DFT results

At the PET-OMAD-S (machine-learned potential) level, ordered Al0.5Ga0.5P in P-4m2, no. 115 shows a unit cell volume (4 atoms) of 81.18 Å³ and a volume per atom of 20.29 Å³.